Simulation summary

1. trigonal BaSr2Ca4 (P3m1): DFT (r2SCAN) Ba 5d PDOS at EF (states/eV/Ba atom) 0.81, Sr 4d PDOS at EF (states/eV/Sr atom) 0.53, Ca 3d PDOS at EF (states/eV/Ca atom) 0.38
2. rhombohedral Y4Cu2AuZn (R-3m): DFT (r2SCAN) Y 4d PDOS at EF (states/eV/Y atom) 0.77, Cu 3d PDOS at EF (states/eV/Cu atom) 0.097, Au 5d PDOS at EF (states/eV/Au atom) 0.069, Zn 3d PDOS at EF (states/eV/Zn atom) 0.013
3. monoclinic BaBi3 (C2/m): r²SCAN+rVV10 Ba 5d PDOS at EF (states/eV/Ba atom) 0.14, Bi 6s PDOS at EF (states/eV/Bi atom) 0.020, Bi 6p PDOS at EF (states/eV/Bi atom) 0.21
4. rhombohedral K4Au7Ge2 (R-3m): DFT (r2SCAN) Au 5d PDOS at EF (states/eV/Au atom) 0.050, Ge 4s PDOS at EF (states/eV/Ge atom) 0.10, Ge 4p PDOS at EF (states/eV/Ge atom) 0.30
5. orthorhombic LaZn2Sb2 (Cmcm): DFT (r2SCAN) La 5d PDOS at EF (states/eV/La atom) 0.35, La 4f PDOS at EF (states/eV/La atom) 0.11, Zn 3d PDOS at EF (states/eV/Zn atom) 0.009, Sb 5s PDOS at EF (states/eV/Sb atom) 0.024, Sb 5p PDOS at EF (states/eV/Sb atom) 0.27
6. La3Ni2Ag2Si4 (Immm): DFT (r2SCAN) La 5d PDOS at EF (states/eV/La atom) 1.05, La 4f PDOS at EF (states/eV/La atom) 0.079, Ni 3d PDOS at EF (states/eV/Ni atom) 0.72, Ag 4d PDOS at EF (states/eV/Ag atom) 0.075, Si 3p PDOS at EF (states/eV/Si atom) 0.41
7. rhombohedral Ta7Fe6 (R-3m): DFT (r2SCAN) Ta 5d PDOS at EF (states/eV/Ta atom) 0.67, Fe 3d PDOS at EF (states/eV/Fe atom) 0.57
8. orthorhombic VCrC (P2_12_12): DFT (r2SCAN) V 3d PDOS at EF (states/eV/V atom) 0.72, Cr 3d PDOS at EF (states/eV/Cr atom) 0.94, C 2p PDOS at EF (states/eV/C atom) 0.053
9. tetragonal La2Rh4AgSn3 (P-4m2): DFT (r2SCAN) La 5d PDOS at EF (states/eV/La atom) 0.58, La 4f PDOS at EF (states/eV/La atom) 0.084, Rh 4d PDOS at EF (states/eV/Rh atom) 0.45, Ag 4d PDOS at EF (states/eV/Ag atom) 0.075, Sn 5s PDOS at EF (states/eV/Sn atom) 0.060, Sn 5p PDOS at EF (states/eV/Sn atom) 0.39
10. cubic MgRhCu4 (F-43m): DFT (r2SCAN) Rh 4d PDOS at EF (states/eV/Rh atom) 0.95, Cu 3d PDOS at EF (states/eV/Cu atom) 0.12
11. monoclinic Nb2Mn4Ga3C3 (C2/c): DFT (r2SCAN) Nb 4d PDOS at EF (states/eV/Nb atom) 0.57, Mn 3d PDOS at EF (states/eV/Mn atom) 0.53, Ga 4s PDOS at EF (states/eV/Ga atom) 0.022, Ga 4p PDOS at EF (states/eV/Ga atom) 0.12, C 2p PDOS at EF (states/eV/C atom) 0.094
12. orthorhombic SrCu5Zn7 (Imm2): DFT (r2SCAN) Sr 4d PDOS at EF (states/eV/Sr atom) 0.92, Cu 3d PDOS at EF (states/eV/Cu atom) 0.095, Zn 3d PDOS at EF (states/eV/Zn atom) 0.007